Bi$_{4}$CuLa$_{2}$ in P$\bar{4}$m2, #115 was studied in r²SCAN+rVV10, where its Re(ε) at 633 nm equals 4.0 and its imaginary part of the dielectric constant at a wavelength of 633 nm equals 11.

CuAlTeO6 in P42nm was studied in r²SCAN, where its energy above the convex hull equals 21 meV per atom, its E$_{coh}$ equals 4.55 eV/atom, its mass density equals 5.83 g/cc and its ΔE$_{f}$ with SOC equals -1.560 eV/atom.

AgCN$_{6}$O$_{2}$ in P2/c, #13 was studied in r²SCAN, where its atomic volume equals 12.2 Å^3/atom.

Within r²SCAN, HfMnTa in Imma, #74 is found to have a rigidity modulus of 63.5 GPa, a Young's modulus E of 164 GPa, a Poisson ratio of 0.29, a mass density of 13.2 g/cc, a bulk modulus −V(∂P/∂V) of 128 GPa and a universal anisotropy factor A$_{U}$ of 0.61.

Within HSE06+D3(BJ), F$_{2}$OV in Imm2, #44 (↑↓↑↓ spin order) is found to have a maximum site-projected spin moment of 1.091 Bohr magnetons and a total energy difference ΔE relative to the FM-initialised state of -0.215 meV per V atom.

Within r²SCAN+rVV10 with HSE06 band edges, a Cd monovacancy (VCd) in AlCdSbTe in R3m, #160 (at the chemical potential limit most favorable to the defect) (remark: further charges may be stable) is found to have a formation energy ΔE$_{f}$ with the Fermi level at the center of the bandgap of 0.94 eV.

Ba2TeCl2 in P-3m1 was studied in r²SCAN+rVV10, where its principal component of the electric field gradient at the chlorine site equals -0.41 ×10²¹ V/m², its Cl quadrupolar asymmetry parameter η$_{Q}$ equals 0.00, its Cl quadrupolar coupling magnitude equals 0.800 MHz and its highest Cl NQR frequency equals 0.400 MHz.

Within r²SCAN, Mg3Ti2Al18 in Fd-3m is found to have an unscreened Drude plasma energy of 2.84 eV, a lowest plasmon energy ħω_pl of 15.75 eV, a LSPR quality factor −ε′/ε″ (λ = 633 nm) of 0.38, a solar absorptivity of the opaque material of 28 %, a light transmittance τ$_{v}$ of a 10 nm layer of 11 % and a mean imaginary part of the interband dielectric function from 800 to 2500 nm of 85.